r²SCAN predicts that the (11-1) surface of SrC2-II (space group C2/c) (ending in Sr over C) has a mean in-plane tensile surface stress of 0.6 N/m.
r²SCAN predicts that the (110) surface plane of cubic AuIn2 (space group #225) (terminated by a half-occupied layer of AuIn2 over AuIn2) has a mean in-plane tensile surface stress of 0.8 N/m.
r²SCAN gives the (10-10) surface of Zr2TiC3 (space group P-3m1) (ending in C (out of ZrC) over Zr (out of ZrC) and TiC) a mean in-plane tensile surface stress of -1.8 N/m.
r2SCAN+rVV10 gives the (102) surface of CsCd4As3 (space group P4/mmm) (ending in Cd over Cd and As) a mean in-plane tensile surface stress of 0.2 N/m.
r²SCAN gives the (10-1) surface plane of monoclinic Ti6C3N2 (space group #12) (terminated by Ti over Ti4C3N2) a mean in-plane tensile surface stress of 3.6 N/m.
r²SCAN predicts that the (100) surface plane of beta-Mn-type Mo3Al2C (terminated by a half-occupied layer of MoC over Al) has a mean in-plane tensile surface stress of 1.6 N/m.
r²SCAN predicts that the (110) surface plane of V-phase Sc2AlSi2 (terminated by a half-occupied layer of Al over Sc) has a mean in-plane tensile surface stress of 0.7 N/m.
r²SCAN gives the (0001) surface plane of rhombohedral Zr2Al4C5 (space group #166) (terminated by Al over C) a mean in-plane tensile surface stress of 2.5 N/m.